DFT (r2SCAN) predicts that Bi$_2$Nb$_3$S$_6$ (P6$_3$/mcm) has a vibrational Helmholtz free energy at 50 K of 42 meV per atom, a vibrational Helmholtz free energy at 100 K of 39 meV per atom, a vibrational Helmholtz free energy at 200 K of 23 meV per atom, a vibrational Helmholtz free energy at 298 K of -3 meV per atom, a vibrational Helmholtz free energy at 600 K of -121 meV per atom and a vibrational Helmholtz free energy at 1000 K of -337 meV per atom.

r2SCAN+rVV10 gives Y$_6$AuSb$_2$ (P$\bar{6}$2m) a saturation magnetic polarisation J$_s$ of 0.24 T and a Fermi-level spin polarization of 27 %.

DFT (r2SCAN) predicts that α-potassium bichromate has a mean Bader atomic volume of potassium of 19.4 Å3, a mean Bader atomic volume of chromium of 7.3 Å3 and a mean Bader atomic volume of oxygen of 18.0 Å3.

r2SCAN+U predicts that Ba$_3$CoSb$_2$O$_9$ (P6$_3$/mmc) (temp. 600 K) has a median mean free path of heat-carrying phonons of 2.0 nm, a median group velocity of heat-carrying phonons of 2.3 km/s and a median lifetime of heat-carrying phonons of 1.1 ps.

r2SCAN with HSE06 band edges predicts that Sn on Bi's site in Bi2Mo3O12 (P21/c) (site 4e at 0.09 0.13 0.42) has a ZPL energy for hole capture by the -1 charge state of 1.93 eV, a reorganisation energy λ for hole capture by a centre of charge -1 of 0.80 eV, an average vibrational quantum for hole capture by a center of charge -1 of 59 meV, a HR factor S, lower limit (h⁺ capture, charge state -1) of 13.5, a classical hole capture barrier (q = -1) of 0.41 eV and a free-to-bound emission peak (radiative hole capture, initial q = -1) of 1.14 eV.

DFT (r2SCAN) gives a-W$_{40}$Ni$_{30}$B$_{10}$P$_{20}$ (remark: a learned potential made the glass) a ρ of 12.6 g cm⁻³.

r2SCAN+rVV10 predicts that Er$_3$CuSnS$_7$ (P6$_3$) has a ΔE$_f$ of -1.67 eV/atom.

DFT (r2SCAN) predicts that aluminium phosphate (I$\bar{4}$) (remark: signs depend on the cell's orientation) has a linear electrooptic coefficient r41 (electronic only) of -0.36 pm/V and a linear electrooptic coefficient r63 (electronic only) of -0.36 pm/V.

r2SCAN+rVV10 gives the hexagonal NiAs (10$\bar{1}$0)/triclinic HfZrO$_4$ (001) [baddeleyite (001)] interface a shortest distance across the interface of 1.85 Å and an interface dipole potential of 0.34 eV.

DFT (r2SCAN) gives GdCd$_4$O(BO$_3$)$_3$ (Cm) a magnetic ordering temperature in the mean-field approximation of 8.6 K, a paramagnetic Curie–Weiss temperature of -8.6 K, a spin wave (SW) bandwidth W$_{SW}$ of 0.64 meV and a maximum magnon velocity of 0.34 km/s.

DFT (r2SCAN) gives VCu$_3$Zn$_2$ (P4/mmm) a λ at the reflectance dip of 570 nm and a reflectance R(λ$_{dip}$) of 56 %.

DFT (r2SCAN) predicts that LuAu$_3$Al$_7$ (R$\bar{3}$c) has an electric field gradient V$_{zz}$ at Lu of 3.97 ×10²¹ V/m², a η$_Q$(Lu) of 0.00, a magnitude of e²qQ/h at the Lu site of 335 MHz and a highest NQR transition frequency for Lu of 71.8 MHz.

DFT (r2SCAN) gives CrCo$_5$Al$_6$ (Cmmm) a nearest-neighbour bond length d(Co–Al) of 2.43 Å and a nearest-neighbour bond length d(Cr–Al) of 2.53 Å.

r2SCAN + SOC predicts that n-type conduction in Pt$_2$Ge$_3$ (Pnma) (remark: The undoped crystal's own electrons and holes change the coefficient by 10 μV/K or more up to 10²¹ per cm³ at 300 K, up to 10²¹ at 600 K and up to 10²¹ at 900 K, and the second set's often at heavier doping and lower temperature too. Those values hang on the overlap, and on giving electrons and holes the same relaxation time) has a 300 K Seebeck coefficient when doped to 1e+18 carriers per cubic centimeter of -3 uV/K, a 300 K Seebeck coefficient when doped to 1e+19 carriers per cubic centimeter of -3 uV/K, a 300 K Seebeck coefficient when doped to 1e+20 carriers per cubic centimeter of -3 uV/K and a 300 K Seebeck coefficient when doped to 1e+21 carriers per cubic centimeter of -3 uV/K.

r2SCAN+U predicts that BaLaCrTiO$_6$ (F$\bar{4}$3m) has a convex hull distance ΔE$_{hull}$ of 37 meV per atom and a mass density of 6.41 g cm⁻³.

DFT (r2SCAN) gives LaMg$_2$Zn (Cmcm) an optical dielectric constant (real part, 633 nm) of -13 and an ε$_2$ at 633 nm of 25.